HSE06 + spin-orbit coupling predicts that electrons in the conduction band of CuAl(SO4)2 (C2/m) has a maximum power factor per unit relaxation time (PF/τ) at 300 K of 3.2 ×10¹⁰ W/(m K² s), a maximum power factor per unit relaxation time (PF/τ) at 600 K of 8.9 ×10¹⁰ W/(m K² s) and a maximum power factor per unit relaxation time (PF/τ) at 900 K of 16 ×10¹⁰ W/(m K² s).
r2SCAN + spin-orbit coupling predicts that electrons in the conduction band of Y4N2Te2Se (C2/m) (remark: The undoped crystal's own electrons and holes change the coefficient by 10 μV/K or more up to 10¹⁸ per cm³ at 600 K and up to 10¹⁹ at 900 K, and the second set's often at heavier doping and lower temperature too. Those values hang on the gap, and on giving electrons and holes the same relaxation time. r2SCAN usually makes a gap too narrow. HSE06 gives these bands a gap of 1.05 eV) has a maximum power factor per unit relaxation time (PF/τ) at 300 K of 13 ×10¹⁰ W/(m K² s), a maximum power factor per unit relaxation time (PF/τ) at 600 K of 25 ×10¹⁰ W/(m K² s) and a maximum power factor per unit relaxation time (PF/τ) at 900 K of 32 ×10¹⁰ W/(m K² s).
HSE06 + spin-orbit coupling predicts that electrons in the conduction band of TiRuIrIn (F-43m) has a maximum power factor per unit relaxation time (PF/τ) at 300 K of 46 ×10¹⁰ W/(m K² s), a maximum power factor per unit relaxation time (PF/τ) at 600 K of 83 ×10¹⁰ W/(m K² s) and a maximum power factor per unit relaxation time (PF/τ) at 900 K of 110 ×10¹⁰ W/(m K² s).
r2SCAN + spin-orbit coupling predicts that electrons in the conduction band of C2H5LiS (P2_1/c) has a maximum power factor per unit relaxation time (PF/τ) at 300 K of 4.0 ×10¹⁰ W/(m K² s), a maximum power factor per unit relaxation time (PF/τ) at 600 K of 11 ×10¹⁰ W/(m K² s) and a maximum power factor per unit relaxation time (PF/τ) at 900 K of 17 ×10¹⁰ W/(m K² s).